Calculated properties

[HSE06] KAm2F8 (space group C2/m): calculated smallest direct gap = 0.22 eV